Computed values

hexagonal thallium oxyfluoride (TlOF) [No. 186] was studied in optB86b-vdW, where its crystallographic density D$_{x}$ equals 8.93 g/cm^3 and its decomposition energy (negative if stable) equals 104 meV per atom. Experiment gives TlOF (cubic, I213) a density of 9.9 g/cm³. SrRh5Si3 [Cmcm] was studied in r2SCAN, where its crystallographic density D$_{x}$ equals 7.64 g/cm^3, its E$_{coh}$ per atom equals 5.50 eV per atom and its total density of states (TDOS) at E$_{F}$ equals 0.71 per eV per atom. cubic InPd$_{2}$Mg [No. 225] was studied in r2SCAN, where its crystallographic density D$_{x}$ equals 8.81 g/cm^3, its decomposition energy (negative if stable) equals -15 meV per atom, its E$_{coh}$ per atom equals 3.78 eV per atom and its total density of states (TDOS) at E$_{F}$ equals 0.35 per eV per atom. tetragonal VHfSr$_{3}$O$_{7}$ [No. 107] was studied in PBEsol, where its crystallographic density D$_{x}$ equals 6.234 g/cm^3, its avg. NN distance r$_{NN}$ equals 2.107 angstrom, its a-axis lattice constant equals 3.978 angstrom, its lattice constant c equals 20.34 angstrom and its mean V-site bond distance (CN = 6) equals 1.958 angstrom.